DFT results

With G0W0+BSE, we obtain for KYO2 [P63/mmc] a n_BSE(589 nm) of 1.984.